Computed values

1. YAsTe(001) slab (Pnma), thickness t = 4.0 Å: DFT (LDA) (remark: doubtful: it includes the strain energy of another functional's geometry) surface formation energy 0.74 J m-2
2. TlLa2NbW2O12 (C2/c): DFT (r2SCAN) K0 83 GPa
3. hexagonal lanthanum oxide (P-3m1), vacancy–vacancy defect pair (V_O–V_La): hybrid DFT (HSE06) (remark: the host may rearrange around v_La–v_O(+1)) defect magnetic moment μ in the q = +1 state 0 Bohr magnetons
4. AuScTe2 (Amm2): r2SCAN+rVV10 absorption cross section per particle volume (C_abs/V) for a small sphere immersed in water, 400 to 700 nm 15 μm²/μm³, absorption cross section per particle volume (C_abs/V) for a small sphere immersed in water, 700 to 1350 nm 6.9 μm²/μm³
5. Hf2IrN2 (I4/mmm): DFT (r2SCAN) convex hull distance ΔE_hull 47 meV per atom, cohesive energy per atom 7.45 eV atom⁻¹, calculated density 15.55 g/cc, SOC-corrected formation energy -1.559 eV atom⁻¹
6. V3WAl2C2 (P3m1): DFT (r2SCAN) elastic tensor component C11 365 GPa, elastic tensor component C12 82.5 GPa, elastic tensor component C13 132 GPa, elastic tensor component C33 344 GPa, elastic tensor component C44 159 GPa, elastic tensor component C14 0.7 GPa
7. Ba2PdAu3Bi4 (P-4m2): r2SCAN+rVV10 E_f -0.59 eV atom⁻¹
8. a-Al–B–Si–O (14 at.% Al, 12.5 at.% B, 11.3 at.% Si and 62.3 at.% O): r2SCAN+rVV10 (remark: a learned potential made the glass) mass density (ρ) 2.338 g/cc, tensile modulus 66.424 GPa, avg. CN of cations 3.830, average nearest-neighbor bond length 1.628 Å, formation energy relative to the pure elements -2.876 eV atom⁻¹
9. post-perovskite magnesium metagermanate (Cmcm), +1% biaxial strain parallel to (100): DFT (r2SCAN) min. optical phonon freq. at Γ (imag. as negative) 107.2 1/cm, average high-frequency dielectric constant 3.664, mean long-wavelength refractive index 1.914 [measured: unstrained MgGeO3 (phase not stated): refractive index 1.755 (at 589 nm, middle principal value)]
10. C7H5NO5Pb (P21/c): r2SCAN+rVV10 shifted to the HSE06 gap long-wavelength index of refraction 1.87, ion-clamped dielectric constant 3.49, n at 589 nm 1.92, long-wavelength birefringence 0.377, double refraction for 589 nm light 0.432, Abbe number (νd) 22
11. Sc5Ag (Cm): DFT (r2SCAN) DOS(EF) 0.70 per eV per atom
12. MgZnSe2 (Pmn2_1): r2SCAN+rVV10 vib. free energy (50 K) 31 meV per atom, vib. free energy (100 K) 27 meV per atom, vib. free energy (200 K) 7 meV per atom, vib. free energy (298 K) -24 meV per atom, vib. free energy (600 K) -161 meV per atom, vib. free energy (1000 K) -401 meV per atom
13. Y2ZnIn (Imm2): DFT (r2SCAN) DOS within ~0.2 eV of EF 0.705 states/eV per atom, mean Fermi velocity ⟨vF⟩ 3.212 10⁵ m/s, energy per atom referenced to the P4/mmm structure 102.4 meV per atom
14. La3Pd2Al9 (Immm): DFT (r2SCAN) modulus of elasticity in shear 51.7 GPa, tensile modulus 128 GPa, Poisson's ratio σ 0.23, calculated density 5.07 g/cc, bulk modulus B 77.5 GPa, universal anisotropy index A^U 0.77
15. Ni5Pt2 (C2/c): DFT (r2SCAN) electron occupation of the 3d subshell per nickel atom 8.8, centroid of the occupied Ni 3d PDOS (EF = 0) -2.14 eV, electron occupation of the 5d subshell per platinum atom 9.0, centroid of the occupied Pt 5d PDOS (EF = 0) -3.90 eV
16. ScHfNi2Al4 (Amm2): DFT (r2SCAN) K0 130 GPa